Computed values

LiSr₃OsO₆ (space group R3̄c); DFT (r2SCAN); rms displacement at 298 K (O, c) 0.090 Å; rms displacement at 298 K (O, perpendicular to c) 0.089 Å
Ba2MnTaO6 (space group I4/mmm); r2SCAN+U; rms displacement at 298 K (Ba, c) 0.078 Å; rms displacement at 298 K (Ba, perpendicular to c) 0.072 Å; rms displacement at 298 K (Mn, c) 0.085 Å; rms displacement at 298 K (Mn, perpendicular to c) 0.052 Å; rms displacement at 298 K (Ta, c) 0.055 Å; rms displacement at 298 K (Ta, perpendicular to c) 0.053 Å
NaFeF₃ (sodium iron trifluoride) (space group Cmcm); r2SCAN+U; rms displacement at 298 K (Na, a) 0.112 Å; rms displacement at 298 K (Na, b) 0.115 Å; rms displacement at 298 K (Na, c) 0.154 Å; rms displacement at 298 K (Fe, a) 0.086 Å; rms displacement at 298 K (Fe, b) 0.094 Å; rms displacement at 298 K (Fe, c) 0.094 Å
CuAlSnSe₄ (space group I4̄); r2SCAN+rVV10; rms displacement at 298 K (Cu, c) 0.130 Å; rms displacement at 298 K (Cu, perpendicular to c) 0.134 Å; rms displacement at 298 K (Al, c) 0.102 Å; rms displacement at 298 K (Al, perpendicular to c) 0.104 Å; rms displacement at 298 K (Sn, c) 0.094 Å; rms displacement at 298 K (Sn, perpendicular to c) 0.107 Å